Crystal & Symmetry & Method & Result \\
\hline
Bi2GaO5 & Cmc21 & r2SCAN+rVV10 & cell volume 444.5 Å³; number of formula units Z 4 \\
Ge2SeCTe5 & P3m1 & rVV10 & unit cell volume 242.8 Å³; number of formula units Z 1 \\